We ran LDA on ZnPbP2 (I-42d) and found that its B0 is 71 GPa.

We ran r2SCAN on Ca2Pd3PtGe4 (P-4m2) and found that its volume is 18.8 Å³ per atom.

We ran r2SCAN on CeRh3B2 (P6/mmm) and found that its calculated band gap Eg is 0.00 eV. When it is measured, the band gap is 0 eV (a metal, no gap).

When MnNbZn4 (F-43m) (in the TiNbZn4 lattice) is calculated with vdW-DF, the total magnetic moment per atom is 0.10 Bohr magnetons per atom.

We ran rVV10 on Ni5GeS2 (I4/mmm) and found that its B0 is 65 GPa.

We ran r2SCAN on Bi2PuO4Cl (P4/mmm) and found that its distance between the nearest bismuth and oxygen atoms is 2.25 angstrom, its distance between the nearest plutonium and oxygen atoms is 2.43 angstrom and its distance between the nearest bismuth and chlorine atoms is 3.38 angstrom.

When V-phase Sc2AlSi2 is calculated with r2SCAN, the ΔHf is -0.74 eV/atom.

We ran r2SCAN on MgRhPd6 (P4/mmm) and found that its magnetization is 0.26 T and its P(EF) is -51 %.

We ran r2SCANh on Li7SbO6 (R3) and found that its static k value is 9.0.

We ran r2SCAN on Sc2Mg6Zr (P6/mmm) and found that its ΔHf is 0.02 eV/atom.

When SrRhZn11 (C2/m) is calculated with r2SCAN, the B0 is 83 GPa.

We ran r2SCAN on Zn2InGa6 (C2/m) and found that its unscreened Drude plasma energy is 7.68 eV, its smallest principal Drude plasma energy ħω_p is 6.03 eV, its lowest plasmon energy is 12.93 eV, its plasmonic quality factor −ε1/ε2 at 633 nm is 1.4, its opaque-surface solar absorptance α_sol is 16 % and its visible light transmittance of a 10 nm film is 10 %.

When amorphous Al60Si32B8 oxynitride with 50% N is calculated with r2SCAN+rVV10 (remark: a learned potential made the glass), the longitudinal sound velocity is 8.73 km/s and the shear wave speed is 4.95 km/s.

When ZrV4W (F-43m) is calculated with HISS, the softest optical mode frequency at q = 0 (negative if unstable) is 160.1 1/cm.

When Nb5Ge3B (P63/mcm) is calculated with r2SCAN, the energy below which phonons contribute half of the electrical resistivity at 77 K is 18 meV.

We ran r2SCAN+rVV10 on amorphous Ge12Sb26Se13S49 (at.%) (remark: a learned potential made the glass; this method failed its lab check; its conductivities tend to be low) and found that its harmonic (Allen-Feldman) thermal conductivity at 100 K is 0.143 W/mK, its harmonic (Allen-Feldman) thermal conductivity at 150 K is 0.156 W/mK, its harmonic (Allen-Feldman) thermal conductivity at 200 K is 0.163 W/mK, its harmonic (Allen-Feldman) thermal conductivity at 250 K is 0.167 W/mK, its harmonic (Allen-Feldman) thermal conductivity at 400 K is 0.171 W/mK and its harmonic (Allen-Feldman) thermal conductivity at 500 K is 0.172 W/mK.

When Sc2Pd9Sn (P4/mmm) is calculated with r2SCAN, the unscreened Drude plasma energy is 3.59 eV, the smallest principal Drude plasma energy ħω_p is 3.10 eV, the opaque-surface solar absorptance α_sol is 42 %, the visible light transmittance of a 10 nm film is 14 %, the width of the hyperbolic frequency range is 0.00 eV and the interband ε2 averaged over 800–2500 nm is 29.

We ran r2SCAN on MgZrPd4Zn2 (P4/mmm) and found that its C11 is 223 GPa, its C12 is 73.1 GPa, its C13 is 120 GPa, its C33 is 198 GPa, its C44 is 53.5 GPa and its C66 is 2.5 GPa.

When the (02-21) surface plane of C8H2Mn2O6 (R-3) (terminated by half a plane of O, with O, half a plane of O, C, H, Mn, HO, Mn, HC, O, C, C2O2, 2 C, MnC, C, O, CO, 2 C, 2 C, CO, O, C, MnC, 2 C, C2O2, C, O, HC, Mn, HO, Mn, H, C, 2 O, O, O, 2 O and C beneath, from the bulk band edges) is calculated with r2SCAN+rVV10, the surface electron affinity χ is 4.02 eV.

We ran PBEsol+D3 on elemental fluorine (Fmmm) and found that its softest optical mode frequency at q = 0 (negative if unstable) is -34.68 1/cm.

When MgHfZn4 (P6/mmm) is calculated with r2SCAN, the plasma frequency is 5.64 eV, the root-mean-square Fermi velocity is 8.67 ×10⁵ m/s, the product of resistivity and mean free path is 13.6 ×10⁻¹⁶ Ω m², the minimum plasma energy ħω_p is 5.49 eV, the Drude plasma energy (maximum over directions) is 5.93 eV and the ρ0λ along the best axis is 12.9 ×10⁻¹⁶ Ω m².

When P4/nmm LaOF(101) on C2/m AlNbO4(001) is calculated with r2SCAN+rVV10 with HSE06 band edges, the valence band discontinuity ΔEv (positive if higher in LaOF) is 1.11 eV and the conduction band discontinuity ΔEc (positive if higher in LaOF) is 2.39 eV.

When the (010) surface of Ca4AuSnN2 (Amm2) (8.7 Å film) is calculated with BEEF-vdW, the D(E) averaged from about 0.2 eV below to about 0.2 eV above EF is 0.496 states/eV per atom.

When a v_Sb center in Sr3Ga3SbSi2O14 (P321) is calculated with r2SCAN with HSE06 band edges, the (+/0) donor level above the valence band is 1.69 eV, the (+/0) donor level below the conduction band is 3.83 eV, the (0/-) acceptor level above the valence band is 2.00 eV, the (0/-) acceptor level below the conduction band is 3.51 eV, the (-/2-) double acceptor level above the valence band is 2.74 eV and the (-/2-) double acceptor level below the conduction band is 2.77 eV.

We ran r2SCAN shifted to the HSE06 gap on LiNbRhIn (F-43m) and found that its linear absorption coefficient (direct transitions, 589 nm) is 81 per μm and its maximum theoretical PV efficiency for a 0.5-micrometer-thick absorber (direct absorption only) is 22.0 %.

When CaNiPdP2 (I-4m2) is calculated with r2SCAN, the unscreened Drude plasma energy is 4.78 eV, the smallest principal Drude plasma energy ħω_p is 4.27 eV, the lowest plasmon energy is 16.10 eV, the opaque-surface solar absorptance α_sol is 51 %, the visible light transmittance of a 10 nm film is 42 % and the width of the hyperbolic frequency range is 0.00 eV.

When Pt2SnO6 (C2/m) (at 600 K) is calculated with r2SCAN+rVV10, the upper cut-off frequency enclosing 50% of the integrated spectral thermal conductivity κ(ω) for 100 nm grains is 136 1/cm and the upper cut-off frequency enclosing 90% of the integrated spectral thermal conductivity κ(ω) for 100 nm grains is 229 1/cm.

When Pd22Se3 (C222) is calculated with r2SCAN (remark: the magnetic order is undecided), the maximum local magnetic moment is 0.45 Bohr magnetons, the magnetization is 0.15 T, the Fermi-level spin polarization magnitude is 46 % and the energy by which FM order is favored over the best competing order is 0.0 meV per magnetic atom.

We ran PET-MAD-S 1.6+D3(BJ) (machine-learned potential) on a 2D slab of CaPS3 (R-3) (2 layers thick) and found that its cleavage energy Ecl is 0.26 J m⁻².

When AgAu2TeSe3Br (Cm) is calculated with r2SCAN, the average distance d_avg from Ag to the 4 nearest atoms is 2.752 angstrom and the average distance d_avg from Au to the 4 nearest atoms is 2.682 angstrom.

We ran r2SCAN on Mg2Ni5B2As (P4/mbm) and found that its n(As 4p) per atom summed over filled states is 3.9 and its occupied As 4p band center relative to the Fermi level is -5.06 eV.

When Sc vacancy in Sc3Ga5O12 (Ia-3d) is calculated with r2SCAN with HSE06 band edges, the E_ZPL (electron capture, initial charge -2) is 3.58 eV, the lattice relaxation energy for electron capture by the -2 charge state is 1.50 eV, the mean phonon energy of the q → q − 1 electron-capture transition with q = -2 is 52 meV, the lower bound on the HR factor for electron capture at charge -2 is 28.8, the classical nonradiative multiphonon (NMP) barrier for electron capture in charge state -2 is 0.73 eV and the emission peak energy for radiative electron capture in charge state -2 is 2.08 eV.